Computed values

Compound & Space group & Case & Functional & Remark & Result \\
\hline
Sr3Ge2B6O16 & P-1 & O vacancy, site 2i at 0.33 0.93 0.2 & r2SCAN with HSE06 band edges & further charges may be stable & zero-phonon line (ZPL) for hole capture at q = 0 3.74 eV; relaxation energy for hole capture in charge state 0 2.63 eV; average vibrational quantum for hole capture by a center of charge 0 81 meV; classical activation barrier to radiationless hole capture at a centre of charge 0 0.12 eV \\
C$_{9}$H$_{10}$N$_{4}$S$_{2}$ & P$\bar{1}$ & vacant carbon site, Wyckoff site 2i, x = 0.09, y = 0.72, z = 0.44 & r2SCAN+rVV10 with HSE06 band edges & - & zero-phonon line (ZPL) for hole capture at q = -1 2.77 eV; relaxation energy for hole capture in charge state -1 0.68 eV; average vibrational quantum for hole capture by a center of charge -1 148 meV; classical activation barrier to radiationless hole capture at a centre of charge -1 1.63 eV; free-to-bound emission peak (radiative hole capture, initial q = -1) 2.10 eV; PL FWHM (300 K, hole capture, initial charge -1) 0.75 eV \\